First-principles data

compound, symmetry, method, elastic stiffness constant C11 [GPa], elastic stiffness constant C12 [GPa], elastic stiffness constant C13 [GPa], elastic stiffness constant C33 [GPa], elastic stiffness constant C44 [GPa], elastic stiffness constant C66 [GPa]
YPdIn5, "P4/mmm, no. 123", r2SCAN, 120, 35.7, 52.5, 115, 22.7, 29.0